Calculated properties

r2SCAN meta-GGA gives Au2Pd2Mg (No. 12) an energy above hull of 41 meV/atom, a cohesive energy of 3.78 eV/atom, a states at Fermi level of 0.31 per eV per atom, an unenhanced Sommerfeld coefficient of 3.65 mJ/(mol K²), a density of 12.92 g/cm³ and a formation energy with spin-orbit coupling of -0.431 eV/atom.
PBEsol+DMFT at 600 K with a fixed double counting predicts that MoTi2C2 (No. 12) has a magnetic ions' share of the states at the poorer edge of the gap by DMFT, taken as 0 if there is no gap or a wide band sets it of 0.00 % and an electronic heat capacity coefficient by DMFT of 7.70 mJ/(mol K²).